First-principles data

1. Na2AuTeI6 in #1: r2SCAN+rVV10 electron density-of-states effective mass 2.7 m_0, effective conduction band density of states (300 K) 1.1e+20 cm^-3, splitting between the lowest CB and the next like-spin CB 1.10 eV, hole effective mass mh* 0.55 m_0, mh* (DOS) 0.60 m_0, NV (300 K) 1.2e+19 cm^-3
2. Cs4MnGe3Br12 in #229: r2SCAN+U+rVV10 electron density-of-states effective mass 1.2 m_0, effective conduction band density of states (300 K) 3.2e+19 cm^-3, splitting between the lowest CB and the next like-spin CB 0.00 eV, hole effective mass mh* 0.22 m_0, mh* (DOS) 0.21 m_0, NV (300 K) 2.4e+18 cm^-3
3. NaCd2MnBr8 in #10: r2SCAN+U+rVV10 electron density-of-states effective mass 11 m_0, effective conduction band density of states (300 K) 9.1e+20 cm^-3, splitting between the lowest CB and the next like-spin CB 2.52 eV, hole effective mass mh* 4.8 m_0, mh* (DOS) 8.8 m_0, NV (300 K) 6.6e+20 cm^-3
4. Sr4SnSe5 in #79: r2SCAN+rVV10 electron density-of-states effective mass 1.2 m_0, effective conduction band density of states (300 K) 3.4e+19 cm^-3, energy difference between the first and second conduction bands 0.46 eV, hole effective mass mh* 0.57 m_0, mh* (DOS) 3.4 m_0, NV (300 K) 1.5e+20 cm^-3
5. Ce7FeBr12 in #148: r2SCAN+rVV10 electron density-of-states effective mass 4.3 m_0, effective conduction band density of states (300 K) 2.2e+20 cm^-3, splitting between the lowest CB and the next like-spin CB 0.00 eV, hole effective mass mh* 5.9 m_0, mh* (DOS) 7.0 m_0, NV (300 K) 4.7e+20 cm^-3
6. C16H8F8I4S2 in #2: r2SCAN+rVV10 electron density-of-states effective mass 1.6 m_0, effective conduction band density of states (300 K) 5.3e+19 cm^-3, energy difference between the first and second conduction bands 0.11 eV, hole effective mass mh* 3.3 m_0, mh* (DOS) 5.7 m_0, NV (300 K) 3.4e+20 cm^-3
7. Ga2HfCl6 in P-31m: r2SCAN+rVV10 electron density-of-states effective mass 9.8 m_0, effective conduction band density of states (300 K) 7.7e+20 cm^-3, energy difference between the first and second conduction bands 0.00 eV, hole effective mass mh* 0.74 m_0, mh* (DOS) 1.0 m_0, NV (300 K) 2.6e+19 cm^-3
8. CaZnOSe in P63mc: DFT (r2SCAN) electron density-of-states effective mass 0.23 m_0, effective conduction band density of states (300 K) 2.9e+18 cm^-3, energy difference between the first and second conduction bands 0.76 eV, hole effective mass mh* 0.84 m_0, mh* (DOS) 1.7 m_0, NV (300 K) 5.4e+19 cm^-3
9. CsAg2CuS2 in C2/m: r2SCAN+rVV10 electron density-of-states effective mass 0.64 m_0, effective conduction band density of states (300 K) 1.3e+19 cm^-3, energy difference between the first and second conduction bands 1.26 eV, hole effective mass mh* 0.76 m_0, mh* (DOS) 0.84 m_0, NV (300 K) 1.9e+19 cm^-3
10. Ba6Fe8S15 in #87: DFT (r2SCAN) electron density-of-states effective mass 3.5 m_0, effective conduction band density of states (300 K) 1.7e+20 cm^-3, splitting between the lowest CB and the next like-spin CB 0.00 eV, hole effective mass mh* 20 m_0, mh* (DOS) 11 m_0, NV (300 K) 8.5e+20 cm^-3
11. SrCaSb in #139: r2SCAN+rVV10 electron density-of-states effective mass 1.2 m_0, effective conduction band density of states (300 K) 3.3e+19 cm^-3, energy difference between the first and second conduction bands 0.00 eV, hole effective mass mh* 2.1 m_0, mh* (DOS) 5.8 m_0, NV (300 K) 3.5e+20 cm^-3
12. Ba4Re2O9(BO3) in #8: DFT (r2SCAN) electron density-of-states effective mass 3.2 m_0, effective conduction band density of states (300 K) 1.5e+20 cm^-3, splitting between the lowest CB and the next like-spin CB 0.20 eV, hole effective mass mh* 22 m_0, mh* (DOS) 11 m_0, NV (300 K) 9.4e+20 cm^-3
13. Na2PbRhF8 in P2/m: DFT (r2SCAN) electron density-of-states effective mass 11 m_0, effective conduction band density of states (300 K) 9.6e+20 cm^-3, splitting between the lowest CB and the next like-spin CB 0.01 eV, spin splitting between the conduction band edges 2.21 eV, hole effective mass mh* 2.8 m_0, mh* (DOS) 2.5 m_0
14. Nd3Au3Bi4 in #220: r2SCAN+rVV10 electron density-of-states effective mass 0.63 m_0, effective conduction band density of states (300 K) 1.3e+19 cm^-3, energy difference between the first and second conduction bands 0.00 eV, hole effective mass mh* 1.2 m_0, mh* (DOS) 7.2 m_0, NV (300 K) 4.9e+20 cm^-3
15. C28H22Cl4N2Pt in #2: r2SCAN+rVV10 electron density-of-states effective mass 12 m_0, effective conduction band density of states (300 K) 1.1e+21 cm^-3, energy difference between the first and second conduction bands 0.53 eV, hole effective mass mh* 4.9 m_0, mh* (DOS) 5.2 m_0, NV (300 K) 3e+20 cm^-3
16. Na4Cr3UO14 in #2: DFT (r2SCAN) electron density-of-states effective mass 21 m_0, effective conduction band density of states (300 K) 2.4e+21 cm^-3, energy difference between the first and second conduction bands 0.00 eV, hole effective mass mh* 11 m_0, mh* (DOS) 12 m_0, NV (300 K) 1.1e+21 cm^-3
17. Nb2RuPdSn2 in I-42d: DFT (r2SCAN) electron density-of-states effective mass 1.9 m_0, effective conduction band density of states (300 K) 6.5e+19 cm^-3, energy difference between the first and second conduction bands 0.00 eV, hole effective mass mh* 1.5 m_0, mh* (DOS) 5.6 m_0, NV (300 K) 3.3e+20 cm^-3
18. KIn2F7 in #71: DFT (r2SCAN) electron density-of-states effective mass 0.50 m_0, effective conduction band density of states (300 K) 8.9e+18 cm^-3, energy difference between the first and second conduction bands 2.92 eV, hole effective mass mh* 7.4 m_0, mh* (DOS) 18 m_0, NV (300 K) 1.8e+21 cm^-3
19. vacancy-ordered double perovskite Cs2TeBr6: r2SCAN+rVV10 electron density-of-states effective mass 1.1 m_0, effective conduction band density of states (300 K) 2.8e+19 cm^-3, energy difference between the first and second conduction bands 1.06 eV, hole effective mass mh* 1.8 m_0, mh* (DOS) 7.0 m_0, NV (300 K) 4.6e+20 cm^-3
20. LiPbTiF6 in Cc: r2SCAN+U electron density-of-states effective mass 9.1 m_0, effective conduction band density of states (300 K) 6.9e+20 cm^-3, splitting between the lowest CB and the next like-spin CB 0.00 eV, spin splitting between the conduction band edges 0.56 eV, mh* (DOS) 27 m_0, NV (300 K) 3.6e+21 cm^-3
21. BaAu2SiTe4 in I222: r2SCAN+rVV10 electron density-of-states effective mass 0.35 m_0, effective conduction band density of states (300 K) 5.2e+18 cm^-3, energy difference between the first and second conduction bands 1.60 eV, hole effective mass mh* 0.37 m_0, mh* (DOS) 0.60 m_0, NV (300 K) 1.2e+19 cm^-3
22. sarcopside Fe3(PO4)2 in #14: r2SCAN+U electron density-of-states effective mass 18 m_0, effective conduction band density of states (300 K) 1.8e+21 cm^-3, splitting between the lowest CB and the next like-spin CB 0.00 eV, spin splitting between the conduction band edges 0.03 eV, mh* (DOS) 23 m_0, NV (300 K) 2.8e+21 cm^-3
23. LaMoO4 in #63: r2SCAN+U electron density-of-states effective mass 5.1 m_0, effective conduction band density of states (300 K) 2.9e+20 cm^-3, splitting between the lowest CB and the next like-spin CB 0.00 eV, hole effective mass mh* 3.3 m_0, mh* (DOS) 4.4 m_0, NV (300 K) 2.3e+20 cm^-3
24. FeOF in #26: r2SCAN+U electron density-of-states effective mass 19 m_0, effective conduction band density of states (300 K) 2e+21 cm^-3, splitting between the lowest CB and the next like-spin CB 0.00 eV, spin splitting between the conduction band edges 0.01 eV, hole effective mass mh* 2.4 m_0, mh* (DOS) 2.3 m_0
25. Rb2LaYTe4 in #10: r2SCAN+rVV10 electron density-of-states effective mass 0.94 m_0, effective conduction band density of states (300 K) 2.3e+19 cm^-3, energy difference between the first and second conduction bands 0.04 eV, hole effective mass mh* 0.67 m_0, mh* (DOS) 1.1 m_0, NV (300 K) 2.8e+19 cm^-3
26. CaTeF6 in C2/m: DFT (r2SCAN) electron density-of-states effective mass 2.7 m_0, effective conduction band density of states (300 K) 1.1e+20 cm^-3, energy difference between the first and second conduction bands 0.29 eV, hole effective mass mh* 2.1 m_0, mh* (DOS) 4.0 m_0, NV (300 K) 2e+20 cm^-3
27. Na2MgZr2Se6 in #12: r2SCAN+rVV10 electron density-of-states effective mass 1.1 m_0, effective conduction band density of states (300 K) 2.9e+19 cm^-3, energy difference between the first and second conduction bands 0.32 eV, hole effective mass mh* 0.60 m_0, mh* (DOS) 1.5 m_0, NV (300 K) 4.4e+19 cm^-3
28. SrPtO3 in #62: DFT (r2SCAN) electron density-of-states effective mass 8.0 m_0, effective conduction band density of states (300 K) 5.7e+20 cm^-3, energy difference between the first and second conduction bands 0.00 eV, hole effective mass mh* 2.7 m_0, mh* (DOS) 2.9 m_0, NV (300 K) 1.2e+20 cm^-3
29. Rb5LiNiSi2O8 in #15: r2SCAN+U electron density-of-states effective mass 32 m_0, effective conduction band density of states (300 K) 4.5e+21 cm^-3, energy difference between the first and second conduction bands 0.00 eV, mh* (DOS) 21 m_0, NV (300 K) 2.4e+21 cm^-3, ΔE(VB1–VB2) 0.00 eV
30. Li4P2O7 in P-1: DFT (r2SCAN) electron density-of-states effective mass 0.61 m_0, effective conduction band density of states (300 K) 1.2e+19 cm^-3, energy difference between the first and second conduction bands 1.94 eV, hole effective mass mh* 7.7 m_0, mh* (DOS) 14 m_0, NV (300 K) 1.3e+21 cm^-3
31. CsAc(HF2)2F2 in #15: DFT (r2SCAN) electron density-of-states effective mass 0.49 m_0, effective conduction band density of states (300 K) 8.6e+18 cm^-3, energy difference between the first and second conduction bands 1.13 eV, hole effective mass mh* 21 m_0, mh* (DOS) 18 m_0, NV (300 K) 1.9e+21 cm^-3
32. KCr(CO3)2 in #148: r2SCAN+U electron density-of-states effective mass 7.5 m_0, effective conduction band density of states (300 K) 5.1e+20 cm^-3, splitting between the lowest CB and the next like-spin CB 0.33 eV, spin splitting between the conduction band edges 0.69 eV, hole effective mass mh* 6.2 m_0, mh* (DOS) 13 m_0